When B33 NiTi is calculated with r²SCAN, the density is 6.54 g/cm^3, the E_hull (compound itself excluded from the hull) is -34 meV/atom, the crystal binding energy relative to isolated atoms is 5.07 eV per atom and the N(E_F) is 0.38 per eV per atom. Experiment gives NiTi (phase not stated) a density of 6450 kg/m³.
When CsInBr3 (space group Fm-3m) is calculated with r²SCAN, the density is 4.23 g/cm^3, the E_hull (compound itself excluded from the hull) is 22 meV/atom and the crystal binding energy relative to isolated atoms is 2.84 eV per atom.
We ran r²SCAN on CrV3AsSe3 (space group Pm) and found that its density is 5.96 g/cm^3, its E_hull (compound itself excluded from the hull) is 54 meV/atom and its crystal binding energy relative to isolated atoms is 4.34 eV per atom.
We ran r²SCAN on AgRbH₂ (space group I-42d) and found that its density is 4.64 g/cm^3, its E_hull (compound itself excluded from the hull) is 15 meV/atom and its crystal binding energy relative to isolated atoms is 2.19 eV per atom.
When PbBa (space group Cmcm) is calculated with r²SCAN, the density is 6.85 g/cm^3, the E_hull (compound itself excluded from the hull) is -56 meV/atom, the crystal binding energy relative to isolated atoms is 3.22 eV per atom and the N(E_F) is 0.28 per eV per atom.
When LuMnSi2 (space group Cmcm) is calculated with r²SCAN, the density is 7.41 g/cm^3, the E_hull (compound itself excluded from the hull) is 7 meV/atom, the crystal binding energy relative to isolated atoms is 4.81 eV per atom and the N(E_F) is 0.27 per eV per atom.
When IrTaGe (space group P6₃mc) (spin-unpolarized) is calculated with r²SCAN, the density is 15.07 g/cm^3, the crystal binding energy relative to isolated atoms is 6.78 eV per atom and the N(E_F) is 0.166 per eV per atom.
When cubic CdF₂ is calculated with r²SCAN, the density is 6.39 g/cm^3, the E_hull (compound itself excluded from the hull) is -675 meV/atom and the crystal binding energy relative to isolated atoms is 3.44 eV per atom. Experiment gives it a density of 6.382 g/cm³ (293 K) and a cohesive energy of 3.32 eV per atom (heats of formation).
We ran r²SCAN on Pa₃ScS₄ (space group Pm-3m) and found that its density is 8.86 g/cm^3, its E_hull (compound itself excluded from the hull) is 29 meV/atom, its crystal binding energy relative to isolated atoms is 6.17 eV per atom and its N(E_F) is 1.15 per eV per atom.
When Ni₂CoLi₅Si₄ (space group P-3m1) is calculated with r²SCAN, the density is 3.91 g/cm^3, the E_hull (compound itself excluded from the hull) is 70 meV/atom, the crystal binding energy relative to isolated atoms is 3.71 eV per atom and the N(E_F) is 0.29 per eV per atom.
We ran r²SCAN on GaNi₂Ge (space group P2₁) and found that its density is 8.71 g/cm^3, its E_hull (compound itself excluded from the hull) is 61 meV/atom, its crystal binding energy relative to isolated atoms is 4.28 eV per atom and its N(E_F) is 0.42 per eV per atom.
We ran r2SCAN+rVV10 on AcTe₂Se (space group Cmcm) (spin-unpolarized) and found that its density is 7.36 g/cm^3, its crystal binding energy relative to isolated atoms is 4.36 eV per atom and its N(E_F) is 0.162 per eV per atom.
We ran GGA-PBE on Au₂Ca (space group I4/mmm) and found that its density is 10.95 g/cm^3, its E_hull (compound itself excluded from the hull) is 47 meV/atom, its crystal binding energy relative to isolated atoms is 3.34 eV per atom and its N(E_F) is 0.37 per eV per atom.
When Sc₂CO (space group R-3m) is calculated with r²SCAN, the density is 4.09 g/cm^3, the crystal binding energy relative to isolated atoms is 6.75 eV per atom and the N(E_F) is 0.02 per eV per atom.
We ran r²SCAN on filled skutterudite Fe₄SmP₁₂ and found that its density is 5.27 g/cm^3, its E_hull (compound itself excluded from the hull) is 17 meV/atom and its N(E_F) is 0.37 per eV per atom.
When Pd₅As (space group C2/m) is calculated with r²SCAN, the density is 11.12 g/cm^3, the E_hull (compound itself excluded from the hull) is -17 meV/atom, the crystal binding energy relative to isolated atoms is 4.17 eV per atom and the N(E_F) is 0.49 per eV per atom. In experiments on Pd5As (monoclinic), the density is 11.37 g/cm³ (single crystal, calculated from X-ray cell, X-ray diffraction).
We ran rev-vdW-DF2 on PbBrCl₃ (space group R3m) (spin-unpolarized) and found that its density is 3.37 g/cm^3.
We ran r²SCAN on BeBaSi₂O₆ (space group P2₁) and found that its density is 4.07 g/cm^3 and its crystal binding energy relative to isolated atoms is 6.36 eV per atom.
When InCu₄Y (space group F-43m) is calculated with r²SCAN, the density is 8.22 g/cm^3, the E_hull (compound itself excluded from the hull) is -28 meV/atom, the crystal binding energy relative to isolated atoms is 3.99 eV per atom and the N(E_F) is 0.04 per eV per atom.
When Ni₅Ta₃P₄ (space group Pm) is calculated with r²SCAN, the density is 10.73 g/cm^3, the E_hull (compound itself excluded from the hull) is 27 meV/atom, the crystal binding energy relative to isolated atoms is 5.77 eV per atom and the N(E_F) is 0.55 per eV per atom.
We ran r2SCAN+rVV10 on Au₂Hg₃S₄ (space group Ccce) and found that its density is 8.27 g/cm^3, its E_hull (compound itself excluded from the hull) is 45 meV/atom and its crystal binding energy relative to isolated atoms is 2.60 eV per atom.
We ran r²SCAN on AuLiTe (space group P4/nmm) and found that its density is 7.95 g/cm^3 and its crystal binding energy relative to isolated atoms is 2.84 eV per atom.
When Ru₄W₃B₃ (space group P6₃mc) is calculated with r²SCAN, the density is 13.75 g/cm^3, the E_hull (compound itself excluded from the hull) is 8 meV/atom, the crystal binding energy relative to isolated atoms is 7.00 eV per atom and the N(E_F) is 0.60 per eV per atom.
We ran r2SCAN+rVV10 on PtBr₂ (space group I4₁/a) and found that its density is 6.35 g/cm^3, its E_hull (compound itself excluded from the hull) is 95 meV/atom and its crystal binding energy relative to isolated atoms is 3.23 eV per atom. In experiments on PtBr2 (phase not stated), the density is 6.65 g/cm³ (298 K) and the cohesive energy is 2.96 eV per atom (heats of formation).
We ran vdW-DF3-opt2 on O1-TiLiS₂ and found that its density is 3.19 g/cm^3, its E_hull (compound itself excluded from the hull) is -36 meV/atom and its N(E_F) is 0.53 per eV per atom.
We ran r²SCAN on Cu2NiO3 (space group C2/m) and found that its density is 6.72 g/cm^3 and its crystal binding energy relative to isolated atoms is 4.30 eV per atom.
When CaMg2F6 (space group Pnma) is calculated with r²SCAN, the density is 3.18 g/cm^3, the E_hull (compound itself excluded from the hull) is 15 meV/atom and the crystal binding energy relative to isolated atoms is 5.15 eV per atom.
When beta-CrHgO₄ is calculated with r2SCAN+rVV10, the density is 6.02 g/cm^3, the E_hull (compound itself excluded from the hull) is 11 meV/atom and the crystal binding energy relative to isolated atoms is 3.99 eV per atom. Experiment gives CrHgO4 (monoclinic) a density of 6.06 g/cm³ (298 K).
We ran r²SCAN on In₂SrO₄ (space group Fd-3m) and found that its density is 5.96 g/cm^3 and its crystal binding energy relative to isolated atoms is 4.75 eV per atom.
We ran r2SCAN+U on NiMg₃O₄ (space group Pm-3m) and found that its density is 4.38 g/cm^3 and its E_hull (compound itself excluded from the hull) is -12 meV/atom.
We ran GGA-PBE on Hf₆O₉N₂ (space group P1) and found that its density is 9.69 g/cm^3, its E_hull (compound itself excluded from the hull) is 56 meV/atom and its crystal binding energy relative to isolated atoms is 7.57 eV per atom.
We ran r²SCAN on NaSc2BF2 (space group P-3m1) and found that its density is 3.21 g/cm^3 and its crystal binding energy relative to isolated atoms is 4.83 eV per atom.